Calculated properties

Sr2Ca6Ru (No. 225) was studied in DFT (r2SCAN), where its interband ε2 (0.5 eV) equals 54, its interband ε2 (0.75 eV) equals 29, its interband ε2 (1 eV) equals 18, its interband ε2 (1.25 eV) equals 14, its interband ε2 (1.5 eV) equals 13 and its interband ε2 (2 eV) equals 7.7.
NbPd3Al2 (P4/mmm) was studied in DFT (r2SCAN), where its bulk modulus equals 184 GPa.
BaSrHgAs2 (Cmc21) (on the lattice of BaSrHgP2) was studied in PET-OMat-S (machine-learned potential), where its lowest optical phonon at the zone centre (negative if imaginary) equals 49.90 cm⁻¹.
Within DFT (r2SCAN), MnFe2SnN (No. 123) is found to have a states at the Fermi level of 0.42 per eV per atom.
Within DFT (r2SCAN), Ti2FeGa2 (No. 141) (remark: metallic, and in good metals electrons carry most of the heat) is found to have a bulk over shear modulus of 1.34, a longitudinal sound speed of 5.94 km/s, a transverse sound speed of 3.63 km/s, a mean sound speed of 4.01 km/s, a Debye temperature of 482 K and a minimum lattice thermal conductivity of 1.2 W/(m K).
Within DFT (r2SCAN), Sr2Zn2As3 (No. 12) is found to have an elastic constant (C44) of 43.2 GPa, an elastic constant (C55) of 38.2 GPa, an elastic constant (C66) of 29.2 GPa, an elastic constant (C15) of -6.7 GPa, an elastic constant (C25) of 3.2 GPa and an elastic constant (C35) of -6.0 GPa.
TaRh3 (No. 166) was studied in DFT (r2SCAN), where its nearest neighbours (Ta–Rh) equals 2.69 Å and its nearest neighbours (Rh–Rh) equals 2.70 Å.
Within rVV10, a sheet of Ti3Te2 (I4/mmm) (2 layers) is found to have a cleavage energy of 0.54 J/m².
HfCu3Zn (P21/m) was studied in DFT (r2SCAN), where its states at Fermi level with spin-orbit coupling equals 0.42 per eV per atom and its cohesive energy with spin-orbit coupling equals 3.98 eV/atom.
Within hybrid DFT (HSE06), BaCaAu2Ag2 (P-3m1) (at 4 GPa) is found to have a volume of 24.5 Å³ per atom.
Within PBE0, V_Ga-Be_Ga in beta-gallium oxide (remark: Be_Ga–v_Ga(-4) may not be converged; Be_Ga–v_Ga can rearrange into a lower defect) is found to have a transition level above valence band (-3/-4) of 2.94 eV.
Within DFT (LDA), ordered Ba0.5Sr0.5In (No. 160) is found to have a density of states within about 0.2 eV of the Fermi level of 0.367 states/eV per atom and a mean Fermi velocity of 2.690 10⁵ m/s.